Computed values

According to r2SCAN, a chemically disordered alloy of SrCaCuO3 (Immm, orthorhombic) has a formation enthalpy of -2.4 eV atom⁻¹.